1. HgCu3TeI3 [#160], H interstitial (H_i): r2SCAN, against HSE06's band edges defect donor level below the conduction band edge 0.28 eV, acceptor ionization energy 0.84 eV, energy separation between the deepest defect level and the nearest band edge 0.28 eV, formation energy of interstitial H⁺ with the Fermi level at the valence band maximum 0.95 eV
2. lanthanum bismuth oxide (La3BiO6) [#148], Fe interstitial (Fe_i): r2SCAN, against HSE06's band edges defect donor level below the conduction band edge 1.58 eV, acceptor ionization energy 2.30 eV, energy separation between the deepest defect level and the nearest band edge 1.58 eV
3. potassium nickel aluminum oxide (KNi2AlO6) [#162], Co dopant on a Ni site (CoNi): r2SCAN, against HSE06's band edges defect donor level below the conduction band edge 2.38 eV, acceptor ionization energy 2.48 eV, energy separation between the deepest defect level and the nearest band edge 0.89 eV